Simulation summary

With DFT (r2SCAN), we obtain for L12 GaFe3 an incompressibility of 175 GPa.
With hybrid DFT (HSE06), we obtain for La2B8O15 [P2/c] a computed bandgap of 7.12 eV.
With DFT (r2SCAN), we obtain for the (010) surface of MoRu3 [Pmmn] (ending in half a plane of Ru over MoRu) an electron work function of 4.37 eV.
With hybrid DFT (HSE06), we obtain for the actinium rhodium technetium oxide AcRhTcO6 [P312] a computed Eg^dir of 1.26 eV.
Calculations on the calcium iron boride Ca2Fe5B4 [Fmmm] with DFT (r2SCAN) yield a bare intraband plasma frequency ħω_p of 1.89 eV, a minimum unscreened ħω_p over polarizations of 1.58 eV, a lowest plasmon energy ħω_pl of 15.30 eV, a fraction of incident sunlight absorbed by an opaque specimen of 52 %, a visible transmittance T_vis at a film thickness of 10 nm of 30 % and a width of the hyperbolic region of 0.00 eV.
Calculations on BaPtSnGe2 [Fmm2] with hybrid DFT (HSE06) (remark: doubtful: the average over energy may be far from the value at the Fermi level itself, and can even change the other way) yield a DOS within ~0.4 eV of EF of 0.300 states/eV per atom.
Calculations on Fe(110) bonded to anatase-structured TiO2(101) with r2SCAN+rVV10 yield an equilibrium interface separation deq of 1.55 angstrom.
With hybrid DFT (HSE06), we obtain for a missing Se atom (v(Se)) in AuLaSrSe2S [Cmcm] (remark: further charges may be stable) an E(2+/0) - E_VBM of 0.66 eV and an E_CBM - E(2+/0) of 1.43 eV.
Calculations on the potassium scandium protactinium telluride K3Sc2PaTe6 [C2/m] with r2SCAN+rVV10 yield a magnetic polarization J of 0.057 T and a spin polarization P at the Fermi energy of 82 %.
With DFT (r2SCAN), we obtain for CoReN2 [P-6] a mass per unit volume of 10.62 g/cm³, an energy above the convex hull of competing phases of -4 meV per atom and a cohesion energy of 5.51 eV per atom.
Calculations on Fr2MoCuI6 [Fm-3m] with DFT (r2SCAN) (remark: not the ground state) yield a min. optical phonon freq. at Γ (imag. as negative) of -35.66 1/cm.
Calculations on the neodymium platinum germanide NdPt2Ge2 [P4/nmm] with DFT (r2SCAN) yield a mean atoms-in-molecules (AIM) basin volume for Nd of 19.3 Å3, a mean atoms-in-molecules (AIM) basin volume for Pt of 22.6 Å3 and a mean atoms-in-molecules (AIM) basin volume for Ge of 15.2 Å3.
Calculations on AlSbO4 [Cmcm] with SevenNet-l3i5 (machine-learned potential) yield an average volume per atom of 11.9 Å^3/atom.
Calculations on the (100) facet of magnesium zinc nitride Mg2ZnN2 [C2/m] (thickness t = 18.5 Å) with rev-vdW-DF2 yield a CBM depth below vacuum of 3.81 eV.
With r2SCAN+rVV10, we obtain for MnCuP2Se6 [C2] an average volume per atom of 22.6 Å^3/atom.
Calculations on the lithium gold silicide LiAuSi2 [P-6m2] with DFT-LDA (remark: doubtful) yield a min. optical phonon freq. at Γ (imag. as negative) of 81.96 1/cm.